First-principles data

[r2SCAN+U] Mn12O5F19 in P1, #1: avg. Bader charge (Mn) = 1.77 e, avg. Bader charge (O) = -1.17 e, avg. Bader charge (F) = -0.81 e
[r2SCAN] MgSnF4 in P-1, #2: avg. Bader charge (Mg) = 1.80 e, avg. Bader charge (Sn) = 1.62 e, avg. Bader charge (F) = -0.85 e